At the optB88-vdW level, AgAlIrNb in F-43m shows a near-Fermi-level density of states (DOS, window half-width ≈ 0.2 eV) of 0.369 states/eV per atom, a Fermi-surface average of vF of 1.714 10⁵ m/s, a C11 of 180.1 GPa, a C12 of 182.5 GPa and a C44 of 49.41 GPa.
According to r2SCAN meta-GGA, nickel monosilicide (NiSi) in Pmmn has a percent expansion of the a axis for 1% volume expansion of 0.85, a percent change in lattice parameter b per 1% change in volume of 0.01 and a percent change in lattice parameter c per 1% change in volume of 0.13.
At the SCAN+rVV10 level, a sheet of YI3 in R-3 (1 layer) shows a cleavage energy Ecl of 0.15 J m⁻².
According to r2SCAN meta-GGA, V4Co5Sb5 in I-4 (at 600 K) has a κL of 5.9 W m⁻¹ K⁻¹, an isotopically pure κph of 5.9 W m⁻¹ K⁻¹, a lattice thermal conductivity at a crystallite size of 100 nm of 3.7 W m⁻¹ K⁻¹, a lattice component of thermal diffusivity of 2.4 mm²/s, an isochoric heat capacity per unit volume of 2.42 MJ/(m³ K) and a heat-capacity-weighted anharmonic linewidth (% of frequency) of 1.1.
At the r2SCAN+U level, Cl4Cu7Na2O14Se4 in P-1 shows an energy separation between the spin-up and spin-down valence band maxima of 0.25 eV and an E_CBM(opposite spin) − E_CBM of 0.07 eV.
At the r2SCAN+rVV10 level, La3PSe6 in Cmc21 shows a me* of 2.20 m₀.
At the r2SCAN meta-GGA level, Ca5Pd6Sn6 in Im-3m shows a CIELAB lightness L* of 77, a CIELAB red-green coordinate a* of -3, a CIE 1976 b* coordinate of 11 and a chroma in the CIE L*a*b* colour space of 11.
At the a hydrogen-like model (on r2SCAN's band mass) level, Te on Bi's site in Ga8BiAs7 in F-43m (remark: a hydrogen-like estimate) shows a HSE06 donor ionization energy of 0.00 eV and a min(ET − EV, EC − ET) for the deepest defect level in HSE06 of 0.00 eV.